DFT results

compound; space group; system; theory; result
La3YS6; R-3; at 300 kelvin; r²SCAN+rVV10; "cubic anharmonicity of the forces at classical thermal amplitudes as a percentage of the harmonic term 18; percentage contribution of four-phonon processes to the scattering of heat-carrying phonons 5; percentage of κ_lat carried by phonon coherences 6"
Li3GaSiO5; Pna21; at 300 K; r2SCAN; "cubic anharmonicity of the forces at classical thermal amplitudes as a percentage of the harmonic term 16; percentage contribution of four-phonon processes to the scattering of heat-carrying phonons 4; percentage of κ_lat carried by phonon coherences 4"
AmAsO4 (americium arsenate); I4_1/a; at 300 kelvin; r2SCAN; "cubic anharmonicity of the forces at classical thermal amplitudes as a percentage of the harmonic term 15; percentage contribution of four-phonon processes to the scattering of heat-carrying phonons 3; percentage of κ_lat carried by phonon coherences 3"
CoRhAsO6; P-31c; at 600 K; r²SCAN+U; "cubic anharmonicity of the forces at classical thermal amplitudes as a percentage of the harmonic term 17; percentage contribution of four-phonon processes to the scattering of heat-carrying phonons 8; percentage of κ_lat carried by phonon coherences 6"
Fe2SeS3; Pm; at 300 K; r2SCAN; "cubic anharmonicity of the forces at classical thermal amplitudes as a percentage of the harmonic term 10; percentage contribution of four-phonon processes to the scattering of heat-carrying phonons 5; percentage of κ_lat carried by phonon coherences 0.00"
hexagonal YGaO3; P6_3cm; at 600 kelvin; r2SCAN; "cubic anharmonicity of the forces at classical thermal amplitudes as a percentage of the harmonic term 21; percentage contribution of four-phonon processes to the scattering of heat-carrying phonons 7; percentage of κ_lat carried by phonon coherences 17"
BaSrMnS3; Pnma; at 300 K; r²SCAN+rVV10; "cubic anharmonicity of the forces at classical thermal amplitudes as a percentage of the harmonic term 19; percentage contribution of four-phonon processes to the scattering of heat-carrying phonons 7; percentage of κ_lat carried by phonon coherences 9"
Ga7AlAs8; F-43m; at 600 K; r2SCAN; "cubic anharmonicity of the forces at classical thermal amplitudes as a percentage of the harmonic term 23; percentage contribution of four-phonon processes to the scattering of heat-carrying phonons 16"
MgSnTeO6; P-31c; at 600 kelvin; r2SCAN; "cubic anharmonicity of the forces at classical thermal amplitudes as a percentage of the harmonic term 18; percentage contribution of four-phonon processes to the scattering of heat-carrying phonons 4; percentage of κ_lat carried by phonon coherences 6"
Cu2MgSnSe4 (copper magnesium tin selenide); I-42m; at 300 kelvin; r2SCAN; "cubic anharmonicity of the forces at classical thermal amplitudes as a percentage of the harmonic term 22; percentage contribution of four-phonon processes to the scattering of heat-carrying phonons 18; percentage of κ_lat carried by phonon coherences 2"
Ba2InGaS5; Cmc2_1; at 300 kelvin; r²SCAN+rVV10; "cubic anharmonicity of the forces at classical thermal amplitudes as a percentage of the harmonic term 20; percentage contribution of four-phonon processes to the scattering of heat-carrying phonons 21; percentage of κ_lat carried by phonon coherences 24"
InCrO3; R-3; at 600 kelvin; r²SCAN+U; "cubic anharmonicity of the forces at classical thermal amplitudes as a percentage of the harmonic term 20; percentage contribution of four-phonon processes to the scattering of heat-carrying phonons 7; percentage of κ_lat carried by phonon coherences 5"
CoTiTeO6; P-31c; at 300 kelvin; r²SCAN+U; "cubic anharmonicity of the forces at classical thermal amplitudes as a percentage of the harmonic term 13; percentage contribution of four-phonon processes to the scattering of heat-carrying phonons 6; percentage of κ_lat carried by phonon coherences 5"
pyrite-type platinum diphosphide; -; at 600 kelvin; r2SCAN; "cubic anharmonicity of the forces at classical thermal amplitudes as a percentage of the harmonic term 14; percentage contribution of four-phonon processes to the scattering of heat-carrying phonons 7; percentage of κ_lat carried by phonon coherences 1"
LaRhTeO6; P-31c; at 300 K; r2SCAN; "cubic anharmonicity of the forces at classical thermal amplitudes as a percentage of the harmonic term 13; percentage contribution of four-phonon processes to the scattering of heat-carrying phonons 4; percentage of κ_lat carried by phonon coherences 4"
NiSiTe; Pca2_1; at 300 kelvin; r2SCAN; "cubic anharmonicity of the forces at classical thermal amplitudes as a percentage of the harmonic term 16; percentage contribution of four-phonon processes to the scattering of heat-carrying phonons 3; percentage of κ_lat carried by phonon coherences 1"